Calculated properties

With r2SCAN+rVV10 with independent particles and HSE06's gap, we obtain for MgAl2GeAs4 (space group I-4) a high-frequency dielectric constant ε∞ in the independent-particle approximation of 9.13, a polarization anisotropy of the absorption onset of 0.09 eV and an abs. coeff. (589 nm) of 6.45 per μm. With r2SCAN+rVV10 with independent particles and r2SCAN+rVV10's gap, we obtain for Janus SnSeS (space group P3m1) a high-frequency dielectric constant ε∞ in the independent-particle approximation of 8.83 and a polarization anisotropy of the absorption onset of 0.08 eV. With r2SCAN+D4 with independent particles and HSE06's gap, we obtain for HfONH (space group Pnma) (gap: HSE06, wavelength: 589, thickness: 500) a high-frequency dielectric constant ε∞ in the independent-particle approximation of 4.86. With r2SCAN+rVV10 with independent particles and HSE06's gap, we obtain for Li2Ge3ON4 (space group P21) a high-frequency dielectric constant ε∞ in the independent-particle approximation of 4.19, an Abbe's number of 34.7, a polarization anisotropy of the absorption onset of 0.40 eV and an abs. coeff. (589 nm) of 0.00 per μm. Calculations on SnSbTe2Cl (space group R3m) with r2SCAN+rVV10 with independent particles and HSE06's gap yield a high-frequency dielectric constant ε∞ in the independent-particle approximation of 17.90, a polarization anisotropy of the absorption onset of 0.00 eV and an abs. coeff. (589 nm) of 47.45 per μm. Calculations on BaGe3Te4 (space group R-3m) with r2SCAN+rVV10 with independent particles and HSE06's gap yield a high-frequency dielectric constant ε∞ in the independent-particle approximation of 22.73, a polarization anisotropy of the absorption onset of 0.30 eV, a theoretical maximum solar cell efficiency for a film 30 nm thick of 22.7 % and an abs. coeff. (589 nm) of 63.90 per μm. With r2SCAN+rVV10 with independent particles and HSE06's gap, we obtain for KMgP (space group P4/nmm) a high-frequency dielectric constant ε∞ in the independent-particle approximation of 5.79, a polarization anisotropy of the absorption onset of 0.42 eV, a theoretical maximum solar cell efficiency for a film 500 nm thick of 8.8 % and an abs. coeff. (589 nm) of 0.00 per μm. With r2SCAN+rVV10 with independent particles and HSE06's gap, we obtain for Li2MgZnN2 (space group R3m) a high-frequency dielectric constant ε∞ in the independent-particle approximation of 4.86, a polarization anisotropy of the absorption onset of 0.05 eV, a theoretical maximum solar cell efficiency for a film 500 nm thick of 8.8 % and an abs. coeff. (589 nm) of 0.00 per μm. Calculations on tetragonal CsAuCl3 perovskite (space group I4/mmm) with r2SCAN+rVV10 with independent particles and HSE06's gap yield a high-frequency dielectric constant ε∞ in the independent-particle approximation of 8.54 and a polarization anisotropy of the absorption onset of 0.82 eV. With r2SCAN with independent particles and r2SCAN's gap, we obtain for Ba2PdO3 (space group Immm) a high-frequency dielectric constant ε∞ in the independent-particle approximation of 5.71 and a polarization anisotropy of the absorption onset of 0.35 eV. Calculations on NaInTe2 (space group I4/mcm) with r2SCAN+rVV10 with independent particles and r2SCAN+rVV10's gap yield a high-frequency dielectric constant ε∞ in the independent-particle approximation of 8.96 and a polarization anisotropy of the absorption onset of 0.19 eV. With r2SCAN+rVV10 with independent particles and r2SCAN+rVV10's gap, we obtain for bismuth sulfoiodide (space group Pmmn) a high-frequency dielectric constant ε∞ in the independent-particle approximation of 9.99 and a polarization anisotropy of the absorption onset of 0.25 eV. Calculations on NaNbTe2 (space group R3m) (gap: HSE06, wavelength: 1064, thickness: 500) with r2SCAN+rVV10 with independent particles and HSE06's gap yield a high-frequency dielectric constant ε∞ in the independent-particle approximation of 13.31. With r2SCAN with independent particles and HSE06's gap, we obtain for CsCaTaO4 (space group R-3) (gap: HSE06, wavelength: 589, thickness: 500) a high-frequency dielectric constant ε∞ in the independent-particle approximation of 2.87. Calculations on antimony sulfochloride (space group Pna21) with r2SCAN+D4 with independent particles and r2SCAN+D4's gap yield a high-frequency dielectric constant ε∞ in the independent-particle approximation of 7.45 and a polarization anisotropy of the absorption onset of 0.12 eV. Calculations on Hg3TiTcO3F7 (space group Pc) with r2SCAN with independent particles and HSE06's gap yield a high-frequency dielectric constant ε∞ in the independent-particle approximation of 4.79, a polarization anisotropy of the absorption onset of 0.00 eV, a theoretical maximum solar cell efficiency for a film 500 nm thick of 14.0 % and an abs. coeff. (589 nm) of 0.00 per μm. With r2SCAN+U with independent particles and HSE06's gap, we obtain for K2FeAuF6 (space group Fm-3m) (gap: HSE06, wavelength: 589, thickness: 500) a high-frequency dielectric constant ε∞ in the independent-particle approximation of 2.73. With r2SCAN+rVV10 with independent particles and HSE06's gap, we obtain for Hg3Ta2O2F8 (space group P1) a high-frequency dielectric constant ε∞ in the independent-particle approximation of 4.53, a polarization anisotropy of the absorption onset of 1.80 eV, a theoretical maximum solar cell efficiency for a film 500 nm thick of 17.0 % and an abs. coeff. (589 nm) of 0.00 per μm.